Computed values

- Cu4PbCa3As4F4 (I4mm, tetragonal): PBEsol volume of the conventional unit cell 531.8 Å³, number of formula units Z 2
- HfWO4 (P4/mmm): PBE volume of the conventional unit cell 62.78 Å³, number of atoms in the cell 6
- yttrium scandium antimonide (YScSb2) (P4/mmm, tetragonal): PBE cell volume V (Z = 1) 111.0 Å³
- barium titanium tantalum oxide (Ba2TiTaO6) (P4/mmm, tetragonal): PBE conventional cell volume (Z = 1) 136.5 Å³, volume per atom 13.65 Å³
- NbSiC2 (P3m1, trigonal): PBEsol cell volume V 48.63 Å³, number of formula units Z 1
- BaThN2 (R-3m): r²SCAN cell volume V (hexagonal axes) 238.9 Å³, number of atoms in the cell 12
- PdGa (P213): r²SCAN volume of the conventional unit cell 118.2 Å³, number of formula units Z 4, volume per atom 14.78 Å³
- PtCdPb (P4/nmm): SevenNet-l3i5 (machine-learned potential) conventional cell volume (6 atoms) 148.6 Å³
- HfAsBi (P4/nmm, tetragonal): TM unit cell volume 138.5 Å³, number of formula units Z 2
- intermetallic Ir2CoPt (R3m, rhombohedral): MACE-MPA-0 (machine-learned potential) volume of the unit cell (hexagonal axes, 12 atoms) 169.1 Å³, volume per atom 14.09 Å³
- yttrium niobium selenide (Y6NbSe12) (R-3, rhombohedral): PBEsol volume of the conventional unit cell (hexagonal axes) 1465 Å³, number of formula units Z 3, volume per atom 25.71 Å³
- intermetallic Ta2Rh (I4/mcm, tetragonal): r²SCAN conventional cell volume 203.7 Å³, number of atoms in the cell 12, volume per atom 16.98 Å³
- lanthanum yttrium tungsten nitride (LaYW2N6) (Amm2, orthorhombic): optB88-vdW unit cell volume 291.5 Å³, number of formula units Z 2
- Ge5SSe2Te2 (R3m, rhombohedral): PET-OMat-S (machine-learned potential) unit-cell volume (hexagonal axes) 753.1 Å³, number of formula units Z 3
- BiBaO2I (I4mm, tetragonal): r²SCAN-L unit cell volume (Z = 2) 247.1 Å³
- Li4H3O3Br (P2_1/m, monoclinic): PBE volume of the unit cell (Z = 2) 272.3 Å³
- intermetallic Ag5PdSn2 (Pmm2, orthorhombic): r²SCAN unit cell volume 146.0 Å³, number of formula units Z 1
- strontium mercury silicide (SrHg2Si2) (I4/mmm, tetragonal): PBE unit-cell volume (Z = 2) 235.0 Å³, volume per atom 23.50 Å³
- barium strontium lanthanum fluoride (BaSrLa2F10) (C2, monoclinic): BEEF-vdW unit cell volume 470.1 Å³, number of formula units Z 2, volume per atom 16.79 Å³
- potassium sodium beryllium fluoride (K3NaBe2F8) (P-3m1, trigonal): r²SCAN unit-cell volume (14 atoms) 191.9 Å³
- TaNbAl6 (C2/m): PBE volume of the conventional unit cell (16 atoms) 255.9 Å³
- Ti2MoCo (P4/mmm): rev-vdW-DF2 unit cell volume (4 atoms) 56.94 Å³
- B-vanadium pentoxide: r²SCAN+D3(BJ) volume of the conventional unit cell (Z = 4) 282.2 Å³
- calcium copper oxide (Ca2Cu3O5) (Cmmm, orthorhombic): PBEsol unit cell volume (20 atoms) 232.8 Å³
- intermetallic BaAu10Pb (Pmmm, orthorhombic): r²SCAN unit cell volume 259.3 Å³, number of formula units Z 1, volume per atom 21.61 Å³
- Sc2SnTe (P63/mmc): r²SCAN+rVV10 unit cell volume 204.2 Å³, number of atoms in the cell 8, volume per atom 25.53 Å³
- lanthanum scandium rhodium oxide (La2ScRhO6) (P2_1/c, monoclinic): r²SCAN cell volume 256.4 Å³, number of atoms in the cell 20
- In3Au2Sb5 (C2/m): PET-MAD-S 1.6 (machine-learned potential) cell volume V (Z = 2) 524.1 Å³, volume per atom 26.21 Å³
- intermetallic Y2Co9Ni6Cu2 (P6_3/mmc, hexagonal): r²SCAN cell volume V (Z = 2) 476.1 Å³
- phosphorus monoxide (P-1, triclinic): r²SCAN+rVV10 unit cell volume 607.2 Å³, number of atoms in the cell 40, volume per atom 15.18 Å³
- AlSCl (R3m): rev-vdW-DF2 unit cell volume (hexagonal axes, 9 atoms) 207.8 Å³, volume per atom 23.09 Å³
- zirconium niobium nitride (ZrNb4N5) (C2/m, monoclinic): PET-OMat-S (machine-learned potential) conventional cell volume 226.2 Å³, number of formula units Z 2